DFT results

Calculations on CsO3Br in R3m, rhombohedral with DFT (PBEsol) yield a wavenumber of the lowest-lying optical phonon at the Brillouin zone centre (negative if imaginary) of 72.29 cm⁻¹. Calculations on ordered Ga0.75Al0.25N in Pm, monoclinic with DFT (r2SCAN) yield a bandgap temperature coefficient dE_g/dT at 300 K of -0.41 meV/K, a zero-point renormalization of the band gap of -285 meV, a ΔE_g at 300 K relative to the static-lattice gap of -348 meV, a change in band gap from 0 to 300 K of -63 meV and an orientationally averaged clamped-ion permittivity of 5.10. With DFT (PBEsol), we obtain for LaTi2Ga2 in I4/mmm, tetragonal a wavenumber of the lowest-lying optical phonon at the Brillouin zone centre (negative if imaginary) of 120.8 cm⁻¹. With DFT (PBEsol), we obtain for Al substituting for Zn (site 1 of 4) in MgZnSe2 in Cm (1 in 8) (remark: doubtful) a substitution energy E_sub of 0.86 eV. With SG4, we obtain for the (11-20) surface of CaMg5As4 in P-3m1 (6.4 Å film) (remark: doubtful: it includes the strain energy of another functional's geometry) an E_surf of 0.91 J/m². Calculations on Fr2Tl3F5 in C2/m, monoclinic with DFT (r2SCAN) yield an electron effective mass along the b axis of 0.35 mₑ, an electron effective mass m_e* at 20° to [101] of 0.84 mₑ and an electron effective mass m_e* at 3° to [10−1] of 1.3 mₑ. With r2SCAN+rVV10, we obtain for CaLa4P5 in Immm, orthorhombic a DOS at the Fermi level of 0.67 per eV per atom. With hybrid DFT (HSE06), we obtain for C10H4Cl5NO2S in P-1 a theoretical minimum direct band gap of 3.19 eV and a theoretical band gap in the presence of spin-orbit coupling of 3.15 eV. Calculations on CrFeSb4 in P2/m, monoclinic with DFT (r2SCAN) yield a 5p-projected electron count per Sb site in the occupied bands of 3.4 and a DOS-weighted average of E − E_F over occupied Sb 5p states of -2.95 eV. With r2SCAN+U, we obtain for LiUBrF4 in C2/m, monoclinic an electric field gradient V_zz at Li of 0.109 ×10²¹ V/m², an electric field gradient asymmetry η at the lithium nucleus of 0.50, a magnitude of e²qQ/h at the Li site of 0.106 MHz, a max. NQR freq. (Li) of 0.055 MHz, an electric field gradient V_zz at Br of 9.19 ×10²¹ V/m² and an electric field gradient asymmetry η at the bromine nucleus of 0.96. Calculations on C12H9N5PtS2 in P-1 with r2SCAN+rVV10 yield an E_hull of 247 meV/atom, a crystal binding energy relative to isolated atoms of 5.13 eV/atom, a volumetric mass density of 2.41 g cm⁻³ and a spin-orbit-corrected formation energy per atom of 0.042 eV/atom. Calculations on Fr4AuBr3 in Cmmm, orthorhombic with hybrid DFT (HSE06) yield a theoretical widest gap in the density of states around E_F of 3.605 eV and a theoretical HOMO-LUMO energy gap ΔE_HL of 3.605 eV. Calculations on F 1s core electrons in NiMnF6 in R-3, rhombohedral with hybrid DFT (HSE06) yield an electron binding energy with the valence band edge E_v taken as zero of 680.35 eV. With DFT (r2SCAN), we obtain for Rh14IrPt in Amm2, orthorhombic a shortest Rh–Rh distance of 2.67 Å, a Rh–Ir nearest-neighbor distance of 2.69 Å and a Rh–Pt nearest-neighbor distance of 2.69 Å. Calculations on TlBi3V2O10 in P1, triclinic with DFT (r2SCAN) yield a V–O nearest-neighbor distance of 1.65 Å, a Bi–O nearest-neighbor distance of 2.14 Å and a Tl–O nearest-neighbor distance of 2.66 Å. Calculations on Ti3Pd2PtGe2Si in Amm2 (+1% uniaxial strain along [001]) with DFT (r2SCAN) yield a theoretical electronic band gap of 0.00 eV. Calculations on Ca2NiGe2 in C2/m, monoclinic with DFT (r2SCAN) yield a theoretical electronic band gap of 0.00 eV. Calculations on Zr2FeNiSb2 in R3m with DFT (r2SCAN) yield a static dielectric constant κ of 28.5. Calculations on HgNpSnBr6 in P312, trigonal with r2SCAN+rVV10 yield an electric field gradient asymmetry η at the tin nucleus of 0.00, an electric field gradient V_zz at Br of -12.5 ×10²¹ V/m², an electric field gradient asymmetry η at the bromine nucleus of 0.62, a magnitude of e²qQ/h at the Br site of 93.0 MHz and a max. NQR freq. (Br) of 49.4 MHz. With r2SCAN+rVV10, we obtain for non-crystalline Si0.63Al0.16B0.14Zr0.07O1.85 (remark: a learned potential made the glass) a high-frequency dielectric constant of 2.28 and an ε_static of 4.46. With DFT (r2SCAN), we obtain for Sc4InSbN2 in P-6m2, hexagonal an electric field gradient V_zz at In of -28.2 ×10²¹ V/m², an electric field gradient asymmetry η at the indium nucleus of 0.00, a magnitude of e²qQ/h at the In site of 526 MHz, a max. NQR freq. (In) of 87.6 MHz, an electric field gradient V_zz at Sb of -30.7 ×10²¹ V/m² and an electric field gradient asymmetry η at the antimony nucleus of 0.00. With r2SCAN+rVV10, we obtain for C16H12Br2N4Zn in P-1, triclinic an E_hull of 236 meV/atom, a crystal binding energy relative to isolated atoms of 5.07 eV/atom and a volumetric mass density of 2.03 g cm⁻³. Calculations on YbFe4Al8 in I4/mmm, tetragonal with DFT (r2SCAN) yield an atomic volume of 14.6 Å^3/atom. With r2SCAN+rVV10, we obtain for RbAgHfTeSe2 in P2_1/m, monoclinic a Bader volume averaged over Rb sites of 27.3 Å³, a Bader volume averaged over Ag sites of 20.2 Å³, a Bader volume averaged over Hf sites of 13.8 Å³, a Bader volume averaged over Te sites of 40.3 Å³ and a Bader volume averaged over Se sites of 33.1 Å³. With DFT (r2SCAN), we obtain for Zn on the Cd site (site 2 of 2) in Cd2AlBiO6 in R3, rhombohedral (substitution level 1/8) a unit-cell parameter a of 5.340 Å, a unit-cell edge length c of 14.87 Å, a ⟨d_NN⟩ (dopant site, 6-fold coordination) of 2.241 Å and a per-atom volume change ΔV/V_0 of -1.417 %. Calculations on MnRu2Al3 in P4/mmm, tetragonal with DFT (r2SCAN) (remark: doubtful) yield an isotropic shear modulus μ (Hill approximation) of 110.2 GPa, a Young's modulus (Voigt–Reuss–Hill average) of 270.1 GPa, a C11 of 290.8 GPa, a C12 of 106.6 GPa, a C13 of 98.78 GPa and a C33 of 285.3 GPa. Calculations on Sc5Ge2Bi2 in Cmce, orthorhombic with DFT (r2SCAN) yield an interband ε_2 at 3 eV of 13 and an interband ε_2 at 5 eV of 10. Calculations on YFePdGe2 in I-4m2, tetragonal with DFT (r2SCAN) yield an average spin moment per Fe atom including induced moments of 2.96 μB. Calculations on Mg2CdTeSe2 in Cmc2_1, orthorhombic (calculated at 300 K) with r2SCAN+rVV10 yield a lattice component of thermal conductivity (κ_l) of 4.4 W/(m·K), an isotope-pure lattice thermal conductivity (LTC) of 4.5 W/(m·K), a lattice thermal conductivity κ_L for 100 nm grains of 2.4 W/(m·K), a lattice thermal diffusivity (D_lat) of 3.3 mm²/s, a C_V of 1.35 MJ/(m³ K) and an anharmonic phonon line width in % of frequency (heat-capacity-weighted average) of 1.2. With r2SCAN+rVV10 with HSE06 band edges, we obtain for interstitial I in TmOI in P4/nmm (remark: further charges may be stable; 4f levels left out) a (+1/-1) charge transition level above the VBM of 2.76 eV and a (+1/-1) charge transition level below the CBM of 1.51 eV. With BEEF-vdW, we obtain for RuIr7 in Fm-3m, cubic a DOS near E_F (about ±0.2 eV) of 0.952 states/eV per atom, an isotropic shear modulus μ (Hill approximation) of 215.6 GPa, a Young's modulus (Voigt–Reuss–Hill average) of 529.9 GPa, a C11 of 554.3 GPa, a C12 of 211.4 GPa and a C44 of 251.4 GPa. Calculations on CsRbPuBr6 in Cc with r2SCAN+U yield an E_hull of 6 meV/atom and a volumetric mass density of 4.61 g cm⁻³.